Computed values

At the r2SCAN level, monoclinic InZr4Sc8 (C2/m, #12) shows an electrons per atom (filled shells, In 5p) of 2.6 and a band centre from the Fermi level (filled shells, In 5p) of -2.17 eV. According to r2SCAN, rhombohedral TiSc3Ag3Se8 (R-3m, #166) has an electrons per atom (filled shells, Ag 4d) of 9.9, a band centre from the valence band top (filled shells, Ag 4d) of -3.37 eV, an electrons per atom (filled shells, Sc 3d) of 1.6, an electrons per atom (filled shells, Ti 3d) of 2.5, a band centre from the valence band top (filled shells, Ti 3d) of -2.88 eV and an electrons per atom (filled shells, Se 4p) of 4.8. At the r2SCAN level, trigonal KRbTeO3 (P-3, #147) shows an electrons per atom (filled shells, Rb 4p) of 6.0, a band centre from the valence band top (filled shells, Rb 4p) of -9.24 eV, an electrons per atom (filled shells, K 3p) of 6.0, a band centre from the valence band top (filled shells, K 3p) of -11.48 eV, an electrons per atom (filled shells, Te 5s) of 1.2 and a band centre from the valence band top (filled shells, Te 5s) of -7.85 eV. At the r²SCAN+rVV10 level, monoclinic AuLa4AsTe2 (P2/m, #10) shows an electrons per atom (filled shells, La 5d) of 2.1, an electrons per atom (filled shells, La 4f) of 0.2, a band centre from the Fermi level (filled shells, La 4f) of -2.33 eV, an electrons per atom (filled shells, Au 5d) of 9.5, a band centre from the Fermi level (filled shells, Au 5d) of -5.09 eV and an electrons per atom (filled shells, As 4s) of 1.5. At the r2SCAN level, tetragonal Rh2CeGe2 (I4/mmm, #139) shows an electrons per atom (filled shells, Ce 5d) of 2.1, a band centre from the Fermi level (filled shells, Ce 5d) of -2.90 eV, an electrons per atom (filled shells, Ce 4f) of 1.1, a band centre from the Fermi level (filled shells, Ce 4f) of -0.53 eV, an electrons per atom (filled shells, Rh 4d) of 8.3 and a band centre from the Fermi level (filled shells, Rh 4d) of -3.15 eV. According to r2SCAN, orthorhombic Au7Rb3 (Cmmm, #65) has an electrons per atom (filled shells, Rb 4p) of 6.0, a band centre from the Fermi level (filled shells, Rb 4p) of -12.40 eV, an electrons per atom (filled shells, Au 5d) of 9.8 and a band centre from the Fermi level (filled shells, Au 5d) of -4.19 eV. According to r²SCAN+U+rVV10, monoclinic Fe2NiKCl8 (C2/m, #12) has an electrons per atom (filled shells, Cl 3p) of 5.6 and a band centre from the Fermi level (filled shells, Cl 3p) of -3.10 eV. According to r2SCAN, rhombohedral Eu2BN2Br (R-3m, #166) has an electrons per atom (filled shells, N 2p) of 4.1, a band centre from the valence band top (filled shells, N 2p) of -4.79 eV, an electrons per atom (filled shells, Br 4p) of 5.3 and a band centre from the valence band top (filled shells, Br 4p) of -5.98 eV. At the r2SCAN level, tetragonal Ga2MgSiN4 (I-42m, #121) shows an electrons per atom (filled shells, Ga 4s) of 0.8, a band centre from the valence band top (filled shells, Ga 4s) of -7.36 eV, an electrons per atom (filled shells, Ga 4p) of 1.0, a band centre from the valence band top (filled shells, Ga 4p) of -3.15 eV, an electrons per atom (filled shells, Si 3p) of 1.1 and a band centre from the valence band top (filled shells, Si 3p) of -3.90 eV. According to r²SCAN+U+rVV10, triclinic PuCuKCl6 (P-1, #2) has an electrons per atom (filled shells, K 3p) of 6.0, a band centre from the Fermi level (filled shells, K 3p) of -12.88 eV, an electrons per atom (filled shells, Cu 3d) of 9.7, a band centre from the Fermi level (filled shells, Cu 3d) of -2.38 eV, an electrons per atom (filled shells, Pu 6d) of 2.1 and an electrons per atom (filled shells, Pu 5f) of 5.0. According to r²SCAN+U, tetragonal CrRb2Cl2F4 (I4/mmm, #139) has an electrons per atom (filled shells, Rb 4p) of 6.0, a band centre from the valence band top (filled shells, Rb 4p) of -8.22 eV, an electrons per atom (filled shells, Cr 3d) of 3.8, a band centre from the valence band top (filled shells, Cr 3d) of -3.07 eV, an electrons per atom (filled shells, Cl 3p) of 5.5 and a band centre from the valence band top (filled shells, Cl 3p) of -0.79 eV. According to r2SCAN, triclinic AgGd3O6 (P-1, #2) has an electrons per atom (filled shells, Ag 4d) of 9.1, a band centre from the valence band top (filled shells, Ag 4d) of -4.31 eV, an electrons per atom (filled shells, Gd 5d) of 1.2, a band centre from the valence band top (filled shells, Gd 5d) of -2.40 eV, an electrons per atom (filled shells, Gd 4f) of 7.1 and a band centre from the valence band top (filled shells, Gd 4f) of -2.20 eV.